Crystal & Symmetry & Functional & Result \\
\hline
MgEu & #221 & MACE-MPA-0 (machine-learned potential) & unit cell volume 65.22 Å³; number of atoms in the cell 2 \\
Ba$_{3}$Hf$_{3}$Sb$_{2}$P$_{4}$ & #2 & r2SCAN & unit cell volume 324.9 Å³; number of atoms in the cell 12; volume per atom 27.07 Å³ \\
La$_{9}$Pd$_{2}$Pt$_{4}$ & #1 & r2SCAN & unit cell volume 420.0 Å³; number of formula units Z 1 \\
Na$_{2}$CrZrSe$_{4}$ & #10 & r2SCAN & unit cell volume 179.1 Å³; number of atoms in the cell 8 \\